CuZnTi(PO<sub>4</sub>)<sub>3</sub> in R3c by r2SCAN meta-GGA => hull distance 62 meV per atom, cohesive energy 5.22 eV per atom, ρ 3.60 g/cm^3
PbTmInCl6 in P-31c by r2SCAN+rVV10 => electron effective mass m* 1.30 m_e
titanium molybdenum phosphide TiMoP<sub>2</sub> in P-3m1 by r2SCAN meta-GGA => unscreened plasma frequency 3.40 eV, Fermi-surface rms average of v<sub>F</sub> 3.81 ×10⁵ m/s, ρ·λ 17.0 ×10⁻¹⁶ Ω m², lowest Drude plasma frequency 3.03 eV, maximum Drude plasma frequency 3.57 eV, ρλ along the most favorable axis 15.5 ×10⁻¹⁶ Ω m²
magnesium nickel oxide MgNi<sub>2</sub>O<sub>4</sub> in Cmcm by r2SCAN+U => elastic stiffness C11 362 GPa, elastic stiffness C12 109 GPa, elastic stiffness C13 95.7 GPa, elastic stiffness C22 340 GPa, elastic stiffness C23 134 GPa, elastic stiffness C33 343 GPa
potassium gold phosphide K<sub>5</sub>AuP<sub>2</sub> in P6<sub>3</sub>/mmc, electrons by HSE06 with spin–orbit coupling => 900 K Seebeck coefficient when doped to 1e+18 carriers per cubic centimeter -497 uV/K, 900 K Seebeck coefficient when doped to 1e+19 carriers per cubic centimeter -304 uV/K, 900 K Seebeck coefficient when doped to 1e+20 carriers per cubic centimeter -134 uV/K
GaAl<sub>4</sub>As<sub>2</sub>N<sub>3</sub> in C2 by HSE06 hybrid DFT => calculated bandgap energy 1.75 eV
monoclinic Ga<sub>2</sub>O<sub>3</sub>, gallium-site germanium, Wyckoff 4i, x = 0.09, y = 0, z = 0.29, growth conditions giving the defect its lowest formation energy by r2SCAN with HSE06 band edges (remark: further charges may be stable) => energy of defect formation with the Fermi level at the gap centre -0.95 eV
amorphous Ta<sub>28.57</sub>O<sub>71.43</sub>, tantalum-site bismuth, averaged over sites by HSE06 hybrid DFT (remark: this method missed its lab check; a learned potential made the glass) => vertical charge transition level below the CBM, charge -1 to 0 4.52 eV, vertical charge transition level above the VBM, charge -1 to -2 3.07 eV, vertical charge transition level below the CBM, charge -1 to -2 1.83 eV, vertical charge transition level above the VBM, charge -2 to -1 0.39 eV, vertical charge transition level below the CBM, charge -2 to -1 4.50 eV
mercury cadmium telluride HgCd<sub>2</sub>Te<sub>3</sub> in Cc by r2SCAN+rVV10 and r2SCAN => elastic stiffness C44 11.6 GPa, elastic stiffness C55 11.7 GPa, elastic stiffness C66 15.5 GPa, elastic stiffness C15 5.5 GPa, elastic stiffness C25 -5.5 GPa, elastic stiffness C35 -0.1 GPa
MoZn7 in Fm-3m, (111) surface by DFT (PBEsol) => surface energy γ 1.32 J m-2
Tl4UTe5 in I4/m by r2SCAN+rVV10 => unscreened plasma frequency 3.84 eV, Fermi-surface rms average of v<sub>F</sub> 6.63 ×10⁵ m/s, ρ·λ 24.0 ×10⁻¹⁶ Ω m², lowest Drude plasma frequency 0.85 eV, maximum Drude plasma frequency 6.54 eV, ρλ along the most favorable axis 8.37 ×10⁻¹⁶ Ω m²
hafnon (HfSiO<sub>4</sub>), electrons by r2SCAN with spin–orbit coupling => 600 K Seebeck coefficient when doped to 1e+18 carriers per cubic centimeter -827 uV/K, 600 K Seebeck coefficient when doped to 1e+19 carriers per cubic centimeter -629 uV/K, 600 K Seebeck coefficient when doped to 1e+20 carriers per cubic centimeter -430 uV/K, 600 K Seebeck coefficient when doped to 1e+21 carriers per cubic centimeter -231 uV/K
rubidium carbide RbC<sub>8</sub> in Fddd by HSE06 with spin–orbit coupling => intrinsic carrier concentration at 300 K 3.1e+21 cm⁻³, intrinsic carrier concentration at 600 K 3.2e+21 cm⁻³, intrinsic carrier concentration at 900 K 3.2e+21 cm⁻³
calcium lead hydride Ca<sub>3</sub>PbH<sub>2</sub> in Cmcm by r2SCAN meta-GGA => hull distance 0.0 meV per atom, cohesive energy 3.02 eV per atom, ρ 4.10 g/cm^3, energy of formation including the spin-orbit interaction -0.732 eV per atom
fergusonite YNbO4 in C2/c by rev-vdW-DF2 => formation energy -3.37 eV per atom
calcium magnesium arsenide Ca<sub>2</sub>MgAs<sub>2</sub> in Cmc2<sub>1</sub> by r2SCAN with spin–orbit coupling => undoped thermopower at 900 K with ∇T along a -698 uV/K, Seebeck coefficient along c at zero doping and T = 900 K 65 uV/K
TlV(SO<sub>4</sub>)<sub>2</sub> in R-3 by r2SCAN+U => 6s-projected electron count per Tl site in the occupied bands 2.0, normalized first moment of the occupied Tl 6s projected density of states about the VBM -2.95 eV, 6p-projected electron count per Tl site in the occupied bands 0.4, normalized first moment of the occupied Tl 6p projected density of states about the VBM -4.53 eV, 3d-projected electron count per V site in the occupied bands 3.0, normalized first moment of the occupied V 3d projected density of states about the VBM -2.16 eV
rubidium lithium chromium iodide Rb<sub>2</sub>LiCrI<sub>6</sub> in C2/m by r2SCAN+U+rVV10 => magnetic moment 0.00 μ_B/atom
CeVAsO in P4/nmm by r2SCAN meta-GGA => 4s-projected electron count per As site in the occupied bands 1.5, normalized first moment of the occupied As 4s projected density of states about E<sub>F</sub> -11.33 eV, 4p-projected electron count per As site in the occupied bands 3.8, normalized first moment of the occupied As 4p projected density of states about E<sub>F</sub> -3.33 eV, 2p-projected electron count per O site in the occupied bands 4.6, normalized first moment of the occupied O 2p projected density of states about E<sub>F</sub> -4.78 eV
KCeSiS<sub>4</sub> in P2<sub>1</sub> by r2SCAN+rVV10 and HSE06 => effective e<sub>33</sub> along the optimum direction 0.91 C/m2, longitudinal piezoelectric d constant maximised over direction 17.6 pC/N, largest shear component of the piezoelectric strain tensor 20.0 pC/N, unsigned hydrostatic piezo coefficient d<sub>h</sub> 13.4 pC/N, maximum longitudinal g coefficient 129 mV m/N, (k_t²)_max 11.5 %
LaTa<sub>2</sub>Ru<sub>3</sub> intermetallic in P4/mmm by r2SCAN meta-GGA => average volume of lanthanum atoms by Bader partitioning 21.2 Å^3, average volume of tantalum atoms by Bader partitioning 13.2 Å^3, average volume of ruthenium atoms by Bader partitioning 20.0 Å^3
Sb<sub>8</sub>S<sub>3</sub> in P2<sub>1</sub>/m by rev-vdW-DF2 => ρ 5.72 g/cm^3, total DOS at the Fermi energy 0.10 per eV per atom
rubidium aluminum hydride Rb<sub>2</sub>AlH<sub>5</sub> in P4/mmm by r2SCAN meta-GGA => rubidium electric field gradient (V<sub>zz</sub>) -4.07 ×10²¹ V/m², electric field gradient asymmetry η at the rubidium nucleus 0.66, Rb quadrupolar coupling magnitude 13.1 MHz, highest Rb NQR frequency 7.03 MHz, aluminum electric field gradient (V<sub>zz</sub>) 3.67 ×10²¹ V/m², electric field gradient asymmetry η at the aluminum nucleus 0.00
Ba2Mg4Zn3In in P-4m2 by r2SCAN meta-GGA => site-resolved magnetic moment (Ba) 0.05 μ_B
Bi<sub>2</sub>Ge<sub>3</sub>Te<sub>6</sub> in R3m by r2SCAN with spin–orbit coupling (remark: The undoped crystal's own electrons and holes change the coefficient by 10 μV/K or more up to 10²⁰ per cm³ at 300 K, up to 10²⁰ at 600 K and up to 10²⁰ at 900 K, and the second set's often at heavier doping and lower temperature too. Those values, of which some even have their sign reversed, hang on the overlap, and on giving electrons and holes the same relaxation time. r2SCAN can close a real gap. HSE06 gives these bands no gap) => Seebeck coefficient at zero doping and 300 K with 1/τ(E) ∝ DOS(E) 11 uV/K, Seebeck coefficient at zero doping and 600 K with 1/τ(E) ∝ DOS(E) 22 uV/K, Seebeck coefficient at zero doping and 900 K with 1/τ(E) ∝ DOS(E) 29 uV/K
amorphous 70.6In<sub>2</sub>O<sub>3</sub>-12.8Ga<sub>2</sub>O<sub>3</sub>-16.5ZrO<sub>2</sub> (mol%) by r2SCAN+rVV10 (remark: a learned potential made the glass) => mass density 6.474 g/cm^3, E 104.579 GPa, mean number of nearest neighbours around a cation 5.502, average bond distance 2.125 Å, E<sub>form</sub> -1.995 eV per atom
TiAuGaAl in Pmmm by r2SCAN meta-GGA => density of electronic states at ε<sub>F</sub> 0.48 per eV per atom
CaCuN in P42/mmc, interstitial N, in the growth that favours it most by r2SCAN with HSE06 band edges (remark: further charges may be stable) => formation energy (charge 0, Fermi level at VBM) 3.44 eV, formation energy (charge -1, Fermi level at VBM) 4.13 eV, formation energy (charge -2, Fermi level at VBM) 5.75 eV, formation energy (charge -3, Fermi level at VBM) 7.88 eV
TiGe3O8 in P2/m by HLE17 => calculated largest energy gap near the Fermi level 1.574 eV, calculated E<sub>gap</sub> (HOMO-LUMO) 1.574 eV
TmNiAl<sub>2</sub> intermetallic in Cmcm by r2SCAN meta-GGA => absorption cross section per unit volume of a small sphere in water from 400 to 700 nm 17 μm²/μm³, absorption cross section per unit volume of a small sphere in water from 700 to 1350 nm 4.7 μm²/μm³
Sm<sub>2</sub>Ti<sub>2</sub>O<sub>5</sub>S<sub>2</sub> in I4/mmm, titanium-site vanadium, Δμ at the growth limit of lowest defect ΔH<sub>f</sub> by r2SCAN with HSE06 band edges => formation energy (charge 0, Fermi level at VBM) 0.51 eV, formation energy (charge -1, Fermi level at VBM) 1.72 eV
NbV<sub>6</sub>W intermetallic in Amm2 by r2SCAN meta-GGA => average volume of niobium atoms by Bader partitioning 17.2 Å^3, average volume of vanadium atoms by Bader partitioning 12.6 Å^3, average volume of tungsten atoms by Bader partitioning 21.5 Å^3